Simulation summary

r2SCAN predicts that LaMn9Si4 (I4/mcm) has a unit cell volume (Z = 4) of 810.9 Å³.
PBEsol predicts that the Sm-Cu-Sn compound SmCuSn (P6₃mc) has a conventional cell volume of 134.4 Å³, a number of formula units Z of 2 and a volume per atom of 22.39 Å³.
PET-OMAD-S+D3(BJ) (machine-learned potential) predicts that TeS (C2) (remark: doubtful: it relaxed to a cell whose proportions differ from the given one's by over 8%) has a volume of the conventional unit cell of 294.8 Å³ and a number of atoms in the cell of 12.
HISS gives Zn6S5Se (C222) a unit cell volume (Z = 2) of 481.7 Å³.
PET-OMAD-S (machine-learned potential) predicts that cubic antiperovskite Sr₃NBi has a unit cell volume (5 atoms) of 138.2 Å³ and a volume per atom of 27.63 Å³.
r²SCAN+D3(BJ) predicts that TiTa₂S₂Se₄ (P3m1) has a cell volume of 195.9 Å³ and a number of formula units Z of 1.
r2SCAN predicts that the Ba-Zn-Ga-Pb compound Ba₅Zn₂Ga₃Pb (P6̄m2) has a unit cell volume of 350.7 Å³ and a number of formula units Z of 1.
r²SCAN+rVV10 predicts that Zn₂AlO₂N (Cmc2₁) has a unit cell volume (Z = 4) of 268.6 Å³.
PBEsol gives the indium gallium telluride InGaTe₂ (R3̄m) a conventional cell volume (hexagonal axes) of 321.6 Å³ and a number of formula units Z of 3.
r2SCAN predicts that Ta3Ga2Si4 (Fddd) has a cell volume V (72 atoms) of 1077 Å³.
PET-OMAD-S (machine-learned potential) predicts that the Au-Pd compound Au₃Pd₇ (C2/m) has a cell volume of 304.8 Å³ and a number of formula units Z of 2.
LDA gives the Mg-Li-Cu-Zn compound MgLiCuZn (F4̄3m) a unit-cell volume of 225.9 Å³, a number of atoms in the cell of 16 and a volume per atom of 14.12 Å³.
r²SCAN+D3(BJ) predicts that Ga₃AsSb₂ (P3m1) has a unit cell volume (Z = 1) of 158.4 Å³ and a volume per atom of 26.40 Å³.
PET-OMAD-S (machine-learned potential) predicts that BaTl₂MoWO₈ (R3m) has a cell volume (hexagonal axes) of 693.0 Å³ and a number of formula units Z of 3.
optB88-vdW gives the hafnium telluride HfTe (P6₃mc) a conventional cell volume of 113.2 Å³ and a number of atoms in the cell of 4.
PBEsol gives the strontium iridium nickel antimonide SrIrNiSb₂ (P4/nmm) a volume of the conventional unit cell of 212.0 Å³ and a number of atoms in the cell of 10.
r2SCAN gives LaPd₂GeP (I4mm) a cell volume (10 atoms) of 185.3 Å³.
PET-OMat-S (machine-learned potential) predicts that the Sr-Pd-Cu compound SrPdCu₄ (P6̄m2) has a unit cell volume of 99.91 Å³ and a number of formula units Z of 1.
SCAN predicts that MnV2O4 (Fd-3m) has a cell volume (56 atoms) of 605.9 Å³ and a volume per atom of 10.82 Å³.
r2SCAN predicts that 2H-SiC has a cell volume V of 41.35 Å³, a number of atoms in the cell of 4 and a volume per atom of 10.34 Å³.
r2SCAN predicts that L12 NbZn₃ has a cell volume of 59.39 Å³ and a number of atoms in the cell of 4.
PBEsol+SOC gives AuBe (Pm-3m) a cell volume (2 atoms) of 24.98 Å³.
r2SCAN predicts that the lead tin titanium oxide Pb₂SnTi₃O₉ (P4/mmm) has a cell volume (15 atoms) of 182.5 Å³.
PBEsol gives Ag₂FeCuSb₂O₈ (P4̄) a cell volume of 202.7 Å³ and a number of atoms in the cell of 14.
LDA predicts that VSi2 (I4/mmm) has a unit cell volume of 73.96 Å³, a number of atoms in the cell of 6 and a volume per atom of 12.33 Å³.
r2SCAN predicts that ScCrC2 (P63/mmc) has a cell volume (8 atoms) of 83.20 Å³.
r2SCAN gives the calcium cobalt silicide CaCo₂Si₂ (I4/mmm) a cell volume of 147.7 Å³ and a number of formula units Z of 2.
PBEsol predicts that the lanthanum scandium sulfide LaScS₂ (R3̄m) has a unit cell volume (hexagonal axes) of 245.6 Å³ and a number of atoms in the cell of 12.
r²SCAN+rVV10 predicts that CsKMgSnS₄ (I222) has a unit cell volume of 434.6 Å³ and a number of atoms in the cell of 16.
HSE06 predicts that the Sc-Hf-Zr-Ni compound Sc₃HfZr₂Ni₆ (C2/m) has a unit cell volume (Z = 2) of 383.6 Å³.
r2SCAN predicts that the zinc nickel iron oxide Zn₂Ni₃FeO₈ (C2/m) has a unit cell volume of 280.0 Å³ and a number of atoms in the cell of 28.
r²SCAN+rVV10 gives the scandium tungsten telluride Sc₂WTe₅ (P1) a cell volume V (64 atoms) of 1825 Å³.